Computed values

Compound; Symmetry; Theory; Unit cell volume [Å³]; Number of atoms in the cell
Cl2Cs2I4Sn; C2/m, #12; DFT-r2SCAN; 761.0; 18